| Formula | Symmetry | System | Method | Remark | Result |
|---|---|---|---|---|---|
| Rb₂LiBiF₆ | Fm3̄m, No. 225 | - | DFT-HSE06 | - | theoretical min. direct gap 6.74 eV; theoretical band gap in the presence of spin-orbit coupling 5.07 eV; theoretical direct band gap with SOC 5.54 eV |
| IrNi₂ | I4/mmm, No. 139 | (001) slab, thickness t = 5.1 Å | DFT-HSE06 | doubtful | electronic DOS in a window of about ±0.2 eV centered on the Fermi energy 1.248 states/eV per atom |
| Ti2Ni2InSb | I-42d | holes | HSE06 with spin–orbit coupling | - | Seebeck coefficient at 300 K and a carrier concentration of 1e+18 cm⁻³ 680 μV K⁻¹; Seebeck coefficient at 300 K and a carrier concentration of 1e+19 cm⁻³ 482 μV K⁻¹; Seebeck coefficient at 300 K and a carrier concentration of 1e+20 cm⁻³ 284 μV K⁻¹; Seebeck coefficient at 300 K and a carrier concentration of 1e+21 cm⁻³ 100 μV K⁻¹ |
| CsSn₂VF₈ | P1̄, No. 2 | - | r2SCAN+U shifted to the HSE06 gap | - | lowest photon energy with direct absorption coefficient α_dir ≥ 1 μm⁻¹ 3.58 eV; theoretical blueshift of the absorption onset from the bandgap 0.16 eV; lowest photon energy with direct absorption coefficient α_dir ≥ 10 μm⁻¹ 5.93 eV; linear absorption coefficient (direct transitions, 589 nm) 0.00 per μm; ideal solar cell efficiency for a 0.5 μm thick absorber with direct absorption only 0.4 % |
| Ni₄Pt₇Al | P1̄, No. 2 | - | DFT-r2SCAN | - | mean atomic volume 14 Å³/atom |
| Y₂B₄C | Immm, No. 71 | (103) slab | DFT-r2SCAN | - | work function φ 3.3 eV |
| ordered Mg₀.₅Hg₀.₂₅Cd₀.₂₅S | I4̄2m, No. 121 | fluorine-for-sulfur substitution (F_S) | r2SCAN with HSE06 band edges | further charges may be stable | (1-/1+) level relative to the valence band maximum 1.92 eV; (1-/1+) level's depth below the conduction band minimum 0.67 eV |
| LaYNiPd | Amm2, No. 38 | - | DFT-r2SCAN | - | number of electrons in occupied 3d states per Ni atom 8.9; centroid of the occupied Ni 3d PDOS (EF = 0) -1.61 eV; number of electrons in occupied 4d states per Pd atom 9.2; centroid of the occupied Pd 4d PDOS (EF = 0) -3.62 eV |
| Rb₂TeI₄ | I4/mmm, No. 139 | - | r2SCAN+rVV10 shifted to the HSE06 gap | - | ordinary refractive index at 589 nm 2.62; c-axis refractive index at 589 nm 1.79 |
| K₃Ag₂F₇ | Ccce, No. 68 | gold-for-silver substitution (Au_Ag), substitution level 1/4 | MS-PBEl | doubtful: it includes the strain energy of another functional's geometry | substitution energy E_sub 0.9 eV |
| brownmillerite-type Sr₂In₂O₅ | - | hydrogen interstitial (Hᵢ) | DFT-HSE06 | - | (0/1+) level relative to the valence band maximum 2.28 eV; (0/1+) level's depth below the conduction band minimum 0.03 eV |
| GaAl3P4 | P-43m | Ga vacancy | r2SCAN, against HSE06's band edges | - | donor ionization energy ΔED from the conduction band edge 1.31 eV; acceptor level above the VBM 1.01 eV; defect luminescence band maximum 1.21 eV; classical capture barrier height in the configuration coordinate diagram 1.53 eV |
| dolomite-type Mg₀.₅Cd₀.₅CO₃ | R3̄, No. 148 | - | r2SCAN+rVV10 | - | shear modulus μ 53 GPa; elastic modulus 139 GPa |
| ScAl₃N₄(010) [Cm]/titanium(101̄1) [P6₃/mmc] junction, which rearranged | - | - | r2SCAN+rVV10 | this method missed its lab check | film-normal component of the film material's bulk static dielectric tensor 9.08; bulk ε∞,zz of the film material (z along the film normal) 4.82 |
| calcium sulfide (100) [Fm3̄m]/lead sulfide (100) [Fm3̄m] junction | - | - | r2SCAN+rVV10 | - | work of separation per unit area 1.02 J m-2; d_min (film–substrate) 2.82 Å; interface dipole Δ -0.589 eV |
| Ag₂GeS₃(100) [Cmc2₁]/barium trisulfide (100) [P4̄2₁m] heterostructure | - | - | r2SCAN+rVV10 with HSE06 band edges | - | VBO (Ag₂GeS₃ − BaS₃) 0.17 eV; CBO (Ag₂GeS₃ − BaS₃) -0.66 eV |